Simulation summary

According to HSE06, a copper-on-aluminum antisite in hexagonal Al2CuAgO4 in P-6m2 (remark: further charges may be stable) has an acceptor ionization energy (0/-) of 0.48 eV and a (0/-) acceptor level below the conduction band of 1.86 eV.
According to r2SCAN, rhombohedral Ag3AsSe3 in R3c has a net magnetic moment μ of 0.0 μ_B/atom.
According to r2SCAN, tetragonal ZnMnZr2 in P4/mmm has a volume-normalized absorption cross section of a small nanosphere in water (400–700 nm) of 16 μm²/μm³ and a volume-normalized absorption cross section of a small nanosphere in water (700–1350 nm) of 5.8 μm²/μm³.
At the r2SCAN+rVV10 level, P63/mmc Ti(0001) grown on Fm-3m CaF2(111) (remark: this method failed a lab check: work of separation) shows an interface separation energy of 0.753 J/m^2.